## Tm₂Zn₁₇ (R3̄m, no. 166)
r²SCAN, quasi-harmonic to first order results
direction-averaged linear expansion coefficient αL(300 K) computed with the r2SCAN functional: 18.3 ppm/K
mode-averaged Grüneisen parameter at 300 K calculated with the r²SCAN functional: 2.00
(∂P/∂T)_V at 300 K (r2SCAN): 5.23 MPa/K

## VZrTiN3 (I4mm)
SevenNet-0 (machine-learned potential) results
V/N: 10 Å3/atom

## ZrS3 (P21/m), gap: own, wavelength: 589, thickness: 500
r²SCAN with independent particles and r²SCAN's gap, where absorption reaches 1 per μm results
remark: 0.43 eV above the gap
absorption onset (α = 1 μm⁻¹): 1.93 eV

## ScInO₃ (R3c, no. 161)
r2SCAN meta-GGA results
electron effective mass: 0.40 mₑ

## Cu₃AsS₃ (R3c, no. 161)
HSE06 hybrid DFT results
calculated smallest valence-to-conduction band separation at the same k-point: 2.48 eV
measured: Cu3AsS3 (I-43m): band gap = 1.0 eV (approximate)

## La2YP2 (I4mm)
r2SCAN meta-GGA results
crystal density: 4.77 g/cc
energy above the convex hull of competing phases: 95 meV/atom
cohesive energy: 5.13 eV atom⁻¹
DOS at the Fermi level: 0.55 per eV per atom

## ordered SnS₀.₅Se₁.₅ (P3̄m1, no. 164), +3% biaxial strain in the (0001) plane
PBE0@PBE results
calculated minimum direct energy gap: 1.438 eV

## BaBeSi₃O₈ (P3, no. 143)
r2SCAN meta-GGA results
crystal density: 3.33 g/cc
cohesive energy: 6.38 eV atom⁻¹